## Hg<sub>3</sub>WO<sub>6</sub> (P-1, no. 2)
hybrid DFT (HSE06) results
calculated E<sub>g</sub>: 1.91 eV

## Pd<sub>7</sub>In, (100)-cut slab, about 8 Å thick, with Mg for the outermost In
hybrid DFT (HSE06) results
electronic density of states near the Fermi level (within about 0.2 eV): 0.691 states/eV per atom

## ScNi<sub>4</sub>Ir (F-43m, no. 216)
DFT (r2SCAN) results
spectral reflectance R(λ) at 450 nm: 61 %
spectral reflectance R(λ) at 550 nm: 57 %
spectral reflectance R(λ) at 633 nm: 62 %
spectral reflectance R(λ) at 650 nm: 63 %

## BaCl<sub>2</sub>·2H<sub>2</sub>O (P2<sub>1</sub>/c, no. 14), p-type transport
r²SCAN+SOC results
remark: The holes are so heavy that they may hop rather than move in bands, which the calculation assumes
absolute Seebeck coefficient S(T = 600 K) at doping level N = 1e+18 cm⁻³: 778 uV/K
absolute Seebeck coefficient S(T = 600 K) at doping level N = 1e+19 cm⁻³: 580 uV/K
absolute Seebeck coefficient S(T = 600 K) at doping level N = 1e+20 cm⁻³: 382 uV/K
absolute Seebeck coefficient S(T = 600 K) at doping level N = 1e+21 cm⁻³: 192 uV/K

## cubic Y2O3 (Ia-3), Zr on Y's site next to a vacancy of Y
hybrid DFT (HSE06) results
remark: the host may rearrange around Zr_Y–v_Y(+2)
spin magnetic moment in the +2 charge state: 2 μB

## AcSbBr<sub>6</sub> (C2/m, no. 12)
hybrid DFT (HSE06) results
calculated smallest valence-to-conduction band separation at the same k-point: 3.30 eV
calculated E<sub>g</sub> (with SOC): 3.09 eV
calculated SOC-corrected minimum direct gap: 3.10 eV

## UTl2NaCl6 (C2/m)
r²SCAN+U results
m(U): 2.71 μB

## AgBiPtS<sub>3</sub> (P2<sub>1</sub>2<sub>1</sub>2<sub>1</sub>, no. 19)
DFT (r2SCAN) results
energy above the hull (EAH): 12 meV/atom
cohesive energy of the solid: 3.67 eV/atom
D<sub>calc</sub>: 7.68 g/cc
energy of formation including the spin-orbit interaction: -0.333 eV/atom

## ordered Na<sub>0.5</sub>Li<sub>1.5</sub>RhO<sub>3</sub> (C2/m, no. 12)
DFT (r2SCAN) results
m(Rh): 0.52 μB

## La<sub>8</sub>Rh<sub>3</sub>IrAu<sub>4</sub> (R-3m, no. 166)
DFT (r2SCAN) results
remark: metallic, and in good metals electrons carry most of the heat
Pugh's ratio B/G: 2.65
longitudinal wave velocity: 3.26 km s⁻¹
S-wave velocity V<sub>S</sub>: 1.64 km s⁻¹
mean sound velocity v<sub>m</sub>: 1.83 km s⁻¹
characteristic Debye temperature Θ: 180 K
κ<sub>min</sub>: 0.40 W/mK

## MgPb<sub>3</sub>SnS<sub>5</sub> (R3m, no. 160), -3.6% uniaxial strain along [0001]
DFT (r2SCAN) results
lowest Γ-point phonon frequency excluding acoustic modes (imaginary reported as negative): 31.01 1/cm

## Cs<sub>3</sub>MnCl<sub>6</sub> (I4/mmm, no. 139)
r²SCAN+U+rVV10 results
m<sub>e</sub>* (∥ ab): 1.5 m_0
conduction-band effective mass along c: 47 m_0

## ScMo<sub>2</sub>Al (P4mm, no. 99)
DFT (r2SCAN) results
product of resistivity and electron mean free path along the least favourable axis: 55.3 ×10⁻¹⁶ Ω m²

## K<sub>2</sub>Ag<sub>2</sub>PuS<sub>4</sub> (C2/m, no. 12)
DFT (r2SCAN) results
mean atoms-in-molecules (AIM) basin volume for K: 21.5 Å3
mean atoms-in-molecules (AIM) basin volume for Ag: 19.1 Å3
mean atoms-in-molecules (AIM) basin volume for Pu: 18.9 Å3
mean atoms-in-molecules (AIM) basin volume for S: 29.7 Å3

## red copper oxide (I4<sub>1</sub>/amd, no. 141)
hybrid DFT (HSE06) results
calculated smallest valence-to-conduction band separation at the same k-point: 1.48 eV
calculated E<sub>g</sub> (with SOC): 1.37 eV
measured: Cu2O (Pn-3m): band gap = 2.2 eV (direct); Cu2O (phase not stated): band gap = 2.1 eV (low temperature, from exciton series, optical absorption)

## Sc<sub>2</sub>CF<sub>2</sub> (R-3m, no. 166)
r²SCAN+D3(BJ) results
remark: doubtful
orientationally averaged effective hole mass (harmonic average): 1.071 m_0

## Pr<sub>4</sub>CoNi (Pmc2<sub>1</sub>, no. 26)
DFT (r2SCAN) results
remark: 4f moments left out
largest site-resolved magnetic moment: 1.18 μB
volume magnetization μ<sub>0M</sub>: 0.00 T
modulus of the electron spin polarization P(E<sub>F</sub>): 0.00 %
E(lowest non-FM order) − E(FM): -33 meV per magnetic atom

## BaPbMg<sub>3</sub>F<sub>10</sub> (C2/m, no. 12)
DFT (r2SCAN) results
compression modulus: 72 GPa

## CrB-type niobium monoboride
DFT-PBEsol results
lowest Γ-point phonon frequency excluding acoustic modes (imaginary reported as negative): 227.3 1/cm

## Ba2MgZnAs4 (I-4m2)
r²SCAN+rVV10 results
remark: has imaginary modes
lowest phonon frequency ω<sub>min</sub> (imaginary shown as negative): -265 1/cm

## OsHI<sub>6</sub> (C2/m, no. 12), at 2 GPa
HSE06+D3(BJ) results
calculated E<sub>g</sub>: 0.00 eV

## FrAg2AuS2 (C2/m)
r²SCAN+rVV10 results
DOS effective mass m<sub>d</sub>* of the conduction band: 0.88 m_0
effective density of states in the conduction band at room temperature: 2.1e+19 cm⁻³
energy offset of the second conduction band from the first: 0.60 eV
effective hole mass: 0.59 m_0
density of states effective mass of holes: 0.63 m_0
N<sub>V</sub> (300 K): 1.2e+19 cm⁻³

## AgAuTeSe3 (P21/m), P on Se's site, site 2e at 0.4 0.25 0.35, in the growth that favours it most
r²SCAN+rVV10 with HSE06 band edges results
defect formation energy of the 0 charge state for E<sub>F</sub> at the valence band edge: 1.29 eV
defect formation energy of the -1 charge state for E<sub>F</sub> at the valence band edge: 1.31 eV

## BaCr4Sb2O12 (I4/m)
hybrid DFT (HSE06) results
calculated smallest valence-to-conduction band separation at the same k-point: 4.74 eV
calculated E<sub>g</sub> (with SOC): 4.67 eV